Calculated properties

At the r2SCAN+U+rVV10 level, Rb2LiMnCl5 (Cmc21) shows a mean Bader basin volume (Rb) of 26.5 Å³, a mean Bader basin volume (Li) of 4.0 Å³, a mean Bader basin volume (Mn) of 12.9 Å³ and a mean Bader basin volume (Cl) of 33.9 Å³.
According to r2SCAN+rVV10, the LaGa2(0001)/YScO3(110) interface has a shortest distance across of 2.31 Å and an interface dipole of 1.66 eV.
According to r2SCAN, monoclinic double perovskite Sr2YbNbO6 has a mean Bader charge (Sr) of 1.62 e, a mean Bader charge (Yb) of 2.13 e, a mean Bader charge (Nb) of 2.86 e and a mean Bader charge (O) of -1.37 e.
At the PBEsol level, CuAu2In (P4/mmm) shows a lowest optical phonon at the zone centre (negative if imaginary) of 50.19 cm⁻¹, a resistivity from phonons at 300 K (in the basal plane) of 10.51 μΩ cm, a resistivity from phonons at 300 K (along c) of 10.04 μΩ cm, an electron-phonon coupling constant λ of 0.559 and an electrons' mean free path at 300 K of 9.033 nm.
According to HSE06, PbH4Se (Cmcm) has a theoretical least direct gap of 2.90 eV, a theoretical band gap with spin-orbit coupling of 2.20 eV and a theoretical least direct gap with spin-orbit coupling of 2.33 eV.
According to r2SCAN, La8MgAl2 (Immm) has an interband ε2 (0.5 eV) of 90, an interband ε2 (0.75 eV) of 63, an interband ε2 (1 eV) of 52, an interband ε2 (1.25 eV) of 40, an interband ε2 (1.5 eV) of 35 and an interband ε2 (2 eV) of 24.
According to LDA, Ti2MnRu (Fm-3m) has a density of states within about 0.2 eV of the Fermi level of 0.788 states/eV per atom, a mean Fermi velocity of 3.973 10⁵ m/s, a spin polarisation near the Fermi level of -9.49 % and a largest spin moment on one atom of 0.225 μB.
According to r2SCAN, LaY3Pd4O10 (Pm) (+2.4% biaxial strain in the (001) plane) has a lowest optical phonon at the zone centre (negative if imaginary) of 81.03 cm⁻¹, a mean electronic relative permittivity of 6.637 and a long-wavelength refractive index (mean over directions) of 2.576.
At the LDA level, CaYGaSi (Amm2) (remark: doubtful) shows a mean Fermi velocity of 2.743 10⁵ m/s.
At the r2SCAN+rVV10 level, Zr5Bi3S (P63/mcm) shows a net magnetic moment of 0.0 μB/atom.
According to r2SCAN, HoPd2Si (Pnma) has an elastic constant (C11) of 193 GPa, an elastic constant (C12) of 114 GPa, an elastic constant (C13) of 106 GPa, an elastic constant (C22) of 244 GPa, an elastic constant (C23) of 95.5 GPa and an elastic constant (C33) of 197 GPa.
According to PET-OMat-S+D3(BJ) (machine-learned potential), ordered Ga0.4Al0.6Sb (I-4m2) has a lowest optical phonon at the zone centre (negative if imaginary) of 47.39 cm⁻¹.
At the r2SCAN level, Y4Ru2Zn2BC (Pmma) (2/2 superlattice) shows a volume of 20 Å³/atom.
According to r2SCAN+rVV10 and r2SCAN, β-K2Hg3Ge2S8 has a strongest Raman line of 291 cm-1, a strongest Raman line percent of area of 16, a strongest Raman line efficiency of 700 ×10⁻⁹ per cm per sr, a total Raman efficiency of 4300 ×10⁻⁹ per cm per sr and a mean electronic permittivity of 5.09.
At the r2SCAN level, KNa2CuO2 (I4mm) shows a hole mass (in the ab plane) of 9.8 m_e and a hole mass (along c) of 1.8 m_e.
According to r2SCAN, Zr2Ru (P4/mmm) has a permittivity at 633 nm (ε1) of -1.2 and a permittivity at 633 nm (ε2) of 24.
At the r2SCAN level, IrWO6 (P2_1/c) shows a net magnetic moment of 0.0 μB/atom.
At the HISS level, Nb3RuMo4 (P4/mmm) shows a density of states within about 0.2 eV of the Fermi level of 0.624 states/eV per atom.
At the r2SCAN + spin-orbit coupling level, CrTiO4 (C2/m) shows an orbital moments (spins along [0.17 0 1], Cr) of -0.044 μB, an orbital moments (spins along [0.17 0 1], Ti) of -0.002 μB, an orbital moments (spins along b, Cr) of -0.034 μB and an orbital moments (spins along b, Ti) of -0.003 μB.
According to r2SCAN, Heusler Pd2MnGe (remark: metallic, and in good metals electrons carry most of the heat) has a bulk over shear modulus of 6.43, a longitudinal sound speed of 4.33 km/s, a transverse sound speed of 1.56 km/s, a mean sound speed of 1.77 km/s, a Debye temperature of 214 K and a minimum lattice thermal conductivity of 0.69 W/(m K).
According to HISS, inverse perovskite Sc3InN (-3% strain applied along the [111] axis) has a lowest optical phonon at the zone centre (negative if imaginary) of 159.1 cm⁻¹.
At the r2SCAN level, Be2Zn2TeSe3 (Pm) ((100) in-plane biaxial strain of +1%) shows a lowest optical phonon at the zone centre (negative if imaginary) of 56.19 cm⁻¹, a mean electronic relative permittivity of 6.328 and a long-wavelength refractive index (mean over directions) of 2.515.
According to r2SCAN+rVV10, Nb(S2)(P2S6) (Cmce) has an elastic constant (C44) of 6.5 GPa, an elastic constant (C55) of 6.2 GPa and an elastic constant (C66) of 27.7 GPa.
According to r2SCAN, 4H-carborundum (P6_3mc) (shear strain of +3% between the [1-100] and [11-20] directions) has a mean electron effective mass of 0.34 m_e. As measured, unstrained SiC (4H, P63mc) has an electron mass of 0.36 m_e (conductivity).